crystal  symmetry  system  method  result
tetragonal CuBS2  I-42d, No. 122  (110) plane strained biaxially by +1%  DFT-PBEsol  softest optical mode frequency at q = 0 (negative if unstable) 102.1 cm^-1; average ε∞ 8.654; polarization-averaged long-wavelength refractive index 2.942
trigonal BaIrRhO6  P312, No. 149  -  DFT-r2SCAN  softest optical mode frequency at q = 0 (negative if unstable) 84.87 cm^-1